Q: What does DFT-r2SCAN give for Ba8C8F16O24RhZn7 (space group Pm) (remark: the magnetic order is undecided)?
A: The magnetic moment is 1.00 μB per formula unit.

Task: estimate the DFT-r2SCAN result for AlInMgTe4 (space group I-4).
Answer: magnetic moment 0.00 μB per formula unit

Q: What does r²SCAN+D3(BJ) give for Se5V2 (space group P2_1/m) (remark: another spin order may be lower)?
A: The magnetic moment is 1.33 μB per formula unit.

Task: estimate the DFT-r2SCAN result for CdBe2Te3 (space group Cc).
Answer: magnetic moment 0.00 μB per formula unit

Q: What does r²SCAN+rVV10 give for La2MgSnTe6 (space group P4/nmm)?
A: The magnetic moment is 0.00 μB per formula unit.

Task: estimate the DFT-r2SCAN result for Ge4LaRh6 (space group P-6m2).
Answer: magnetic moment 0.00 μB per formula unit

Task: estimate the DFT-r2SCAN result for CsInO2 (space group Pbca).
Answer: magnetic moment 0.00 μB per formula unit

Task: estimate the DFT-r2SCAN result for Zr2WB6 (space group P6/mmm) (remark: the magnetic order is undecided).
Answer: magnetic moment 0.48 μB per formula unit

Task: estimate the DFT-PBE result for CuFe5Rh4 (space group P4/m) (remark: another spin order may be lower).
Answer: magnetic moment 19.62 μB per formula unit

Task: estimate the DFT-r2SCAN result for Mg2MoO4 (space group Fd-3m).
Answer: magnetic moment 0.00 μB per formula unit

Task: estimate the r²SCAN+U result for B2CrO6Ru (space group R-3).
Answer: magnetic moment 2.0 μB per formula unit

Q: What does DFT-PBE give for HITi (space group P6_3/mmc) (remark: another spin order may be lower)?
A: The magnetic moment is 2.00 μB per formula unit.

Q: What does r²SCANh give for Ag2MgS4Si (space group Pc)?
A: The magnetic moment is 0.00 μB per formula unit.

Task: estimate the DFT-r2SCAN result for Ir2O8RuV (space group Immm) (remark: doubtful: the cells may be in different spin or electronic states, so their differences needn't come from the stated change; another spin order may be lower).
Answer: magnetic moment 1.42 μB per formula unit

Q: What does DFT-r2SCAN give for Zr3AlC3 (space group P63/mmc)?
A: The magnetic moment is 0.00 μB per formula unit.

Task: estimate the DFT-PBE result for gamma′-NNi4.
Answer: magnetic moment 1.53 μB per formula unit

Task: estimate the DFT-PBE result for Co4SiSnTi2 (space group R-3m).
Answer: magnetic moment 3.99 μB per formula unit

Task: estimate the DFT-PBEsol result for FePt (space group Amm2) (remark: another spin order may be lower).
Answer: magnetic moment 3.16 μB per formula unit

Task: estimate the DFT-r2SCAN result for CdGaNd (space group P6_3mc) (remark: 4f moments left out).
Answer: magnetic moment 0.00 μB per formula unit

Q: What does vdW-DF-cx give for Ba3CrO9Ta2 (space group P-3m1) (remark: another spin order may be lower)?
A: The magnetic moment is 2.00 μB per formula unit.

Task: estimate the DFT-HSE06 result for Mg8ZnV6O24 (space group I-4).
Answer: magnetic moment 0.00 μB per formula unit

Q: What does DFT-r2SCAN give for BaSrAuSi3 (space group Fmmm)?
A: The magnetic moment is 0.00 μB per formula unit.

Q: What does DFT (LDA) give for Ni8Ru (space group I4/mmm)?
A: The magnetic moment is 4.61 μB per formula unit.

Q: What does DFT-r2SCAN give for alpha-As3V4?
A: The magnetic moment is 0.00 μB per formula unit.